* Zr2Ir2SbAs in #6: r2SCAN meta-GGA electron effective mass along [010] 0.23 m_0, effective electron mass at 7° to the [10−1] direction 0.25 m_0, effective electron mass at 7° to the [101] direction 0.27 m_0
* NaTl2CrBr6 in #14: r²SCAN+U+rVV10 V/N 29.1 Å^3/atom
* Sr5SnSe6 in C2/m, holes: HSE06 with spin–orbit coupling thermoelectric power (TEP) at 300 K with doping of 1e+18 per cubic centimetre 674 μV/K, thermoelectric power (TEP) at 300 K with doping of 1e+19 per cubic centimetre 477 μV/K, thermoelectric power (TEP) at 300 K with doping of 1e+20 per cubic centimetre 283 μV/K, thermoelectric power (TEP) at 300 K with doping of 1e+21 per cubic centimetre 103 μV/K
* AgAlS2 in #156, p-type transport: HSE06 with spin–orbit coupling (PF/τ)_max (300 K) 24 ×10¹⁰ W/(m K² s), (PF/τ)_max (600 K) 61 ×10¹⁰ W/(m K² s), (PF/τ)_max (900 K) 100 ×10¹⁰ W/(m K² s)
* C5H10N7NaO2 in #2: r²SCAN+rVV10 shifted to the HSE06 gap direct absorption edge (α = 1 μm⁻¹) 6.43 eV, calculated blueshift of the absorption onset from the bandgap 0.07 eV, direct absorption edge (α = 10 μm⁻¹) 6.49 eV, α_dir(589 nm) 0.00 per μm, η_max of an ideal 0.5 μm thick solar cell (direct transitions only) 0.0 %
* Hf2VSnS8 in #10, neutral hafnium-site vacancy (v_Hf), 36-atom cell: r²SCAN+D3(BJ) total spin moment ms of the cell 0.997 μB, maximum site-projected spin moment 0.294 μB
* Li2TeF6 in #162, P-31m order with 33% unlike pairs: HSE06 hybrid DFT V/N 11.4 Å^3/atom
* Nb3B4 (101) [Immm] on MgTiO3 (10-14) [R-3]: r²SCAN+rVV10 (remark: this method failed a lab check: work of separation) separation work 1.73 J/m^2
* Zn2TeSe in Cm: r²SCAN and r²SCAN+rVV10 highest polar LO phonon frequency 236 1/cm
* KH2S4 in P1: HSE06 hybrid DFT calculated energy gap 2.64 eV
* RbCu2I3 in Cmcm: r²SCAN and r²SCAN+rVV10 highest polar LO phonon frequency 182 1/cm
* Ca3MgAl3Ge2 in #189: r2SCAN meta-GGA unscreened plasma energy of the conduction electrons 3.20 eV, lowest bulk plasmon energy 13.50 eV, absorptance averaged over the solar spectrum in the opaque limit 42 %, visible light transmission (VLT) through a 10 nm film 17 %, spectral extent of optical hyperbolicity 0.00 eV, absorptive part ε2 of the interband dielectric function averaged from 800 to 2500 nm 28
* Sc2HfZn5 in #139: r2SCAN meta-GGA avg. Bader vol. (Sc) 12.1 Å³, avg. Bader vol. (Hf) 15.8 Å³, avg. Bader vol. (Zn) 19.1 Å³
* ScAl3 (100) [Pm-3m] on SrMg2Sb2 (0001) [P-3m1]: r²SCAN+rVV10 with HSE06 band edges (remark: this method failed a lab check: a barrier's change between two metals on one substrate) n-type Schottky barrier height 0.56 eV, p-type Schottky barrier height 0.74 eV
* Cs2Au2Se3 in #15: r²SCAN+rVV10 shifted to the HSE06 gap calculated blueshift of the absorption onset from the bandgap 0.27 eV, direct absorption edge (α = 10 μm⁻¹) 2.72 eV, α_dir(589 nm) 0.00 per μm, η_max of an ideal 0.5 μm thick solar cell (direct transitions only) 14.4 %
* WCo4Ni15 in P4/mmm: r2SCAN meta-GGA DOS at EF with SOC 1.08 per eV per atom, cohesive energy with SOC 4.71 eV per atom
* a-In0.8Al0.13Zn0.07O1.465: r²SCAN+rVV10 (remark: a learned potential made the glass; this method failed its lab check; its conductivities tend to be low) κ at 300 K in the Allen-Feldman model 0.798 W/(m·K), α(300 K) 0.316 mm²/s
* IrSF in #160: r²SCAN+rVV10 elastic stiffness C11 204 GPa, elastic stiffness C12 69.8 GPa, elastic stiffness C13 26.0 GPa, elastic stiffness C33 46.9 GPa, elastic stiffness C44 12.8 GPa, elastic stiffness C14 -0.8 GPa
* RbTlB2Cl8 in #147: r²SCAN shifted to the HSE06 gap with spin–orbit coupling direct absorption edge (α = 1 μm⁻¹) 5.80 eV, calculated blueshift of the absorption onset from the bandgap 0.15 eV, direct absorption edge (α = 10 μm⁻¹) 5.80 eV, α_dir(589 nm) 0.00 per μm, η_max of an ideal 0.5 μm thick solar cell (direct transitions only) 0.0 %
* Zn2TeS in #115, at 300 K: r2SCAN meta-GGA a-axis κph within one 100 nm crystallite 5.7 W/(m·K), phonon thermal conductivity in the b direction inside one 100 nm grain 5.7 W/(m·K), intragrain lattice thermal conductivity along c for a grain size of 100 nm 4.1 W/(m·K)
* PdPt2AsTe in #11: rMS-RPBEl V/N 19.0 Å^3/atom
* KIrCl4 in C2/c: r²SCAN+rVV10 mean atoms-in-molecules (AIM) charge on K 0.88 e, mean atoms-in-molecules (AIM) charge on Ir 1.05 e, mean atoms-in-molecules (AIM) charge on Cl -0.48 e
* BaCaMg4Bi4 in #65: BEEF-vdW D(E) averaged from about 0.2 eV below to about 0.2 eV above EF 0.036 states/eV per atom
* UMn4Al8 in #139: r2SCAN meta-GGA site magnetic moment (max.) 2.86 μB, μ_0M_s 0.46 T, magnitude of the spin polarization at the Fermi level 36 %, energy of the lowest non-ferromagnetic order relative to the ferromagnetic state -58 meV per magnetic atom
* CaFeO2 in #166: r²SCAN+U (remark: the magnetic order is undecided) site magnetic moment (max.) 3.54 μB, μ_0M_s 0.00 T, energy of the lowest non-ferromagnetic order relative to the ferromagnetic state 0.0 meV per magnetic atom
* Rb2In2(Te4O10)(TeO3)2 in P-1, Sb on Te's site, site 2i at 0.22 0.51 0.92, in the growth that favours it most: r²SCAN with HSE06 band edges E_f(q = +1, EF = E_VBM) 0.03 eV, E_f(q = 0, EF = E_VBM) 1.43 eV, E_f(q = -1, EF = E_VBM) 3.15 eV
* MnS in #38: r²SCAN shifted to the HSE06 gap calculated blueshift of the absorption onset from the bandgap 0.38 eV, direct absorption edge (α = 10 μm⁻¹) 3.16 eV, α_dir(589 nm) 0.00 per μm, η_max of an ideal 0.5 μm thick solar cell (direct transitions only) 5.4 %
* Zr4Nb2Ga3C3 in C2/c: r2SCAN meta-GGA elastic stiffness C44 103 GPa, elastic stiffness C55 102 GPa, elastic stiffness C66 102 GPa, elastic stiffness C15 0.0 GPa, elastic stiffness C25 0.9 GPa, elastic stiffness C35 0.6 GPa
* Na2Li2TiSe4 in I-42m: r²SCAN+rVV10 shifted to the HSE06 gap refractive index extrapolated to infinite wavelength 2.05, ion-clamped dielectric constant 4.21, refractive index at a wavelength of 589 nm 2.18, optical birefringence (λ → ∞) 0.040, 589 nm birefringence 0.053, constringence 9.9
* Ba5Sr2Ca4 in #12: r2SCAN meta-GGA V/N 56.5 Å^3/atom
* RbKPaBr6 in #163: r²SCAN+rVV10 occupied Pa 5f band centre relative to the VBM -1.31 eV, 4p-projected electron count per Br site in the occupied bands 5.4, occupied Br 4p band centre relative to the VBM -3.30 eV
* MgAu5As in P4/mmm: HSE06 hybrid DFT (remark: without LO-TO splitting) maximum zone-center phonon frequency (no LO-TO splitting) 223 1/cm